Q: What does GGA-PBEsol give for TiSiC₂ [Pmc2₁, orthorhombic]?
A: The unit cell volume is 88.52 Å³ and the number of atoms in the cell is 8.

Task: estimate the r2SCAN meta-GGA result for β-cesium lead bromide.
Answer: unit cell volume (10 atoms) 407.5 Å³

Q: What does HSE06 hybrid DFT give for La₂AgCuO₂Se₂ [Pccm, orthorhombic]?
A: The cell volume V is 307.0 Å³ and the number of formula units Z is 2.

Q: What does r2SCAN meta-GGA give for NaIn₃P₂Te₂ [P4̄m2, tetragonal]?
A: The volume of the conventional unit cell (Z = 1) is 251.2 Å³ and the volume per atom is 31.40 Å³.

Task: estimate the DFT-LDA result for B₃AlP₄ [Amm2, orthorhombic].
Answer: unit cell volume 214.9 Å³, number of formula units Z 2 and volume per atom 13.43 Å³

Q: What does BEEF-vdW give for La₄Mg₃Ga [R3̄m, rhombohedral]?
A: The conventional cell volume (hexagonal axes) is 723.4 Å³ and the number of formula units Z is 3.

Q: What does r2SCAN+rVV10 give for NaBeAs [P6₃/mmc, hexagonal]?
A: The conventional cell volume (6 atoms) is 110.6 Å³.

Q: What does PBE+D3(BJ) give for InB₃N₂As₂ [Imm2, orthorhombic]?
A: The volume of the conventional unit cell is 240.2 Å³ and the number of atoms in the cell is 16.